Q: What does SevenNet-l3i5+D3(BJ) (machine-learned potential) give for Al2Cd2Se5 [P-3m1, no. 164]?
A: The unit cell volume (9 atoms) is 219.1 Å³.

Task: estimate the MACE-MPA-0 (machine-learned potential) result for NbTaC2 [P-6m2, no. 187].
Answer: unit cell volume (8 atoms) 92.18 Å³ and volume per atom 11.52 Å³

Q: What does DFT-PBEsol give for Bi2PtPdO8 [P2/m, no. 10]?
A: The unit cell volume (Z = 1) is 153.9 Å³.

Q: What does MS2 give for Sc4As3Se [Pm-3m]?
A: The unit cell volume (Z = 1) is 163.0 Å³.

Q: What does DFT-r2SCAN give for Mg2GaAl2 [P2/m]?
A: The unit cell volume is 91.78 Å³, the number of formula units Z is 1 and the volume per atom is 18.36 Å³.

Task: estimate the MACE-MPA-0 (machine-learned potential) result for FeLi4N2 [Immm, no. 71].
Answer: unit cell volume 173.6 Å³, number of formula units Z 2 and volume per atom 12.40 Å³

Task: estimate the DFT-r2SCAN result for InGa5Sb3Bi3 [Pmm2, no. 25].
Answer: unit cell volume 377.6 Å³ and number of atoms in the cell 12

Task: estimate the rVV10 result for Mo3SnSe2Te6 [Imm2, no. 44].
Answer: unit cell volume 635.8 Å³ and number of atoms in the cell 24